Crystal	Space group	Theory	Absorption cross section per unit volume of a small sphere in water from 400 to 700 nm [μm²/μm³]	Absorption cross section per unit volume of a small sphere in water from 700 to 1350 nm [μm²/μm³]
Y5Ru4Pt	No. 123	r2SCAN	20	6.6
MgNi5Al4	P4/mmm	r2SCAN	22	7.9
Mg2Ir2Zn3	No. 12	r2SCAN	20	4.4
ZrTiNi	No. 129	r2SCAN	11	3.7
SrZn3Sb3	No. 148	r²SCAN+rVV10	7.0	9.3
Ag3F	No. 11	r2SCAN	40	5.7
La2RuSe	No. 99	r²SCAN+rVV10	18	5.9
Y3AuAl3Sn2	No. 189	r2SCAN	12	4.2
IrGe2	No. 12	r2SCAN	8.7	5.0
UCuP2	No. 139	r2SCAN	13	4.9
CaAg8Zn4	No. 139	r2SCAN	19	2.4
La2Mg4RhPd	No. 38	r2SCAN	20	5.8